Simulation summary

With r2SCAN, we obtain for orthorhombic PdCrO4 in Cmmm, orthorhombic (at 600 K) a median v_g of heat-carrying phonons along the direction of lowest κ of 3.1 km s⁻¹ and a median lifetime of heat-carrying phonons along the direction of lowest thermal conductivity of 5.5 ps.
Calculations on rhombohedral ScNi4Al3 in R-3m, rhombohedral with r2SCAN yield a closest Ni–Al contact distance of 2.45 Å and a closest Sc–Ni contact distance of 2.58 Å.
With r2SCAN+rVV10, we obtain for rhombohedral KLaIn2Br6 in R3, rhombohedral a mean K Bader volume of 21.6 Å^3, a mean La Bader volume of 22.2 Å^3, a mean In Bader volume of 34.4 Å^3 and a mean Br Bader volume of 42.4 Å^3.
With SG4, we obtain for an orthorhombic Co3Ga2Ge2(100) slab in Immm, orthorhombic (9.7 Å film) a calculated energy gap of 0.00 eV.